First-principles data

compound & symmetry & method & reflection dip wavelength λ$_{dip}$ [nm] & reflectivity at the dip [%] \\
\hline
YZr2Al6 & P6/mmm & r²SCAN & 480 & 46 \\